{"compound": "monoclinic HgPSeS2", "space_group": "C2/m", "method": "HSE06+D3", "mean distance between the mercury site and the 6 closest atoms [angstrom]": 2.830}